First-principles data

| Compound | Space group | Method | ΔH_f [eV/atom] |
|---|---|---|---|
| YZn4Ge2 | C2/m | r²SCAN | -0.3 |
| Ga2Te2S3 | C2/m | r²SCAN+rVV10 | -0.4 |
| CePd2Al3 | P6/mmm | r²SCAN | -0.9 |
| Au2AgPdCa4 | R-3m | r²SCAN | -0.6 |
| Be4CuO5 | Imma | HSE06 | -2.4 |
| AlLa2SbTe6 | Cm | r²SCAN+D3(BJ) | -1.0 |
| Ag2IrMg3 | Cmmm | r²SCAN | -0.3 |
| NiIrRu2 | Pmm2 | MACE-MPA-0 (machine-learned potential) | 0.1 |
| Rh6La2Sb | C2/m | r²SCAN | -0.6 |
| ZnMgCaSi2 | I-4m2 | r²SCAN | -0.3 |
| CrBeTlS3 | Cmcm | r²SCAN | -0.9 |
| RuMgSc2C | P4/mmm | r²SCAN | -0.4 |